Compound, Symmetry, Case, Method, Remark, Result
VOF, "Fdd2, no. 43", -, r²SCAN+U, -, bulk modulus B0 183 GPa
ordered Hf₀.₁₂₅Zr₀.₇₅Ti₀.₁₂₅, "Amm2, no. 38", -, DFT-r2SCAN, -, 5d-projected local density of states at the Fermi level per eV per hafnium atom 0.52; 4d-projected local density of states at the Fermi level per eV per zirconium atom 0.68; 3d-projected local density of states at the Fermi level per eV per titanium atom 0.97
SnGe₅Si, "P1̄, no. 2", -, DFT-r2SCAN, -, ΔEf 0.0 eV per atom
Tl₂YNpCl₈, "P2/m, no. 10", -, r²SCAN+U, -, average volume per atom 34 Å^3/atom
ordered HgSe₀.₂₅S₀.₇₅, "P4̄3m, no. 215", -, r²SCAN+rVV10, -, ρ 7.68 g/cm^3; energy above the lowest-energy combination of other phases 42 meV per atom; cohesive energy per atom 2.07 eV per atom; D(EF) 0.00 per eV per atom
YMg₁₄Ni, "Amm2, no. 38", -, DFT-r2SCAN, -, ρλ along the worst axis 28.1 ×10⁻¹⁶ Ω m²
Cs₂Te, "Pnma, no. 62", -, DFT-r2SCAN, -, magnetic moment 0.0 μB per atom
Mg₂Zn, "Pnma, no. 62", -, DFT-r2SCAN, -, ρλ along the worst axis 11.6 ×10⁻¹⁶ Ω m²
Cd₁₆Be₇SnO₂₄, "Pm, no. 6", no spin, r²SCANh, -, calculated VBM–CBM gap 0.0 eV
CaPd₃Pt₂, "P6/mmm, no. 191", -, DFT-r2SCAN, -, average Bader volume per Ca atom 13.4 Å^3; average Bader volume per Pd atom 18.1 Å^3; average Bader volume per Pt atom 20.1 Å^3
Si₂ON₂, "Cmc2₁, no. 36", niobium-on-silicon substitution, DD-RSH-CAM, -, photoluminescence linewidth at 300 K for recombination of a conduction-band electron with the defect in charge state +1 0.79 eV
"a-Si-N-H (35 at.% N and 23 at.% H, balance Si, ρ = 2.465 g/cm³)", -, -, r²SCAN+rVV10, a learned potential made the glass, mean Born effective charge (BEC) on hydrogen atoms -0.41 e; mean Born effective charge (BEC) on nitrogen atoms -2.65 e; mean Born effective charge (BEC) on silicon atoms 2.43 e